Calculated properties

Crystal & Symmetry & Case & Theory & Result \\
\hline
Ir2RhAl3 & Cmmm & -1% biaxial strain in the (001) plane & PBEsol+DMFT & Sommerfeld parameter γ 3.360 mJ/(mol K²) \\
tetragonal NbPt$_5$Zn$_2$ & I4/mmm, tetragonal & -3% biaxial strain parallel to (001) & PBEsol+DMFT & Sommerfeld parameter γ 6.536 mJ/(mol K²) \\
ScVB4 & P6/mmm & - & r2SCAN & third-law entropy at 298.15 K 60.72 J/(mol K) \\
monoclinic W$_3$Al$_2$GeSi$_3$ & C2, monoclinic & - & r2SCAN & hull distance 34 meV atom⁻¹; atomization energy per atom 5.63 eV atom⁻¹; DOS at the Fermi level 0.40 per eV per atom; unrenormalized Sommerfeld coefficient γ$_0$ 8.55 mJ/(mol K²); theoretical density 9.93 g/cm³; E$_{form}$ (SOC) -0.167 eV atom⁻¹ \\
tetragonal YTaPt$_6$ & P4/mmm, tetragonal & - & r2SCAN & hull distance 6 meV atom⁻¹; atomization energy per atom 6.69 eV atom⁻¹; DOS at the Fermi level 0.13 per eV per atom; unrenormalized Sommerfeld coefficient γ$_0$ 2.40 mJ/(mol K²); theoretical density 18.22 g/cm³; E$_{form}$ (SOC) -0.892 eV atom⁻¹ \\
Hf3Mn2Ga6 & Pmmn & - & r2SCAN & hull distance 0.0 meV atom⁻¹; atomization energy per atom 4.33 eV atom⁻¹; DOS at the Fermi level 0.49 per eV per atom; unrenormalized Sommerfeld coefficient γ$_0$ 12.8 mJ/(mol K²); theoretical density 9.73 g/cm³; E$_{form}$ (SOC) -0.463 eV atom⁻¹ \\
orthorhombic Ir$_3$Zn$_2$Ga & Cmmm, orthorhombic & - & r2SCAN & hull distance 16 meV atom⁻¹; atomization energy per atom 4.86 eV atom⁻¹; DOS at the Fermi level 0.29 per eV per atom; unrenormalized Sommerfeld coefficient γ$_0$ 4.14 mJ/(mol K²); theoretical density 15.82 g/cm³; E$_{form}$ (SOC) -0.309 eV atom⁻¹ \\
tetragonal Zr$_3$SiO$_8$ & I-42m, tetragonal & - & r2SCAN & molar heat capacity at constant volume at 50 K 20 J/(mol K); molar heat capacity at constant volume at 100 K 71 J/(mol K); molar heat capacity at constant volume at 200 K 158 J/(mol K); molar heat capacity at constant volume at 298 K 211 J/(mol K); molar heat capacity at constant volume at 600 K 270 J/(mol K); molar heat capacity at constant volume at 1000 K 288 J/(mol K) \\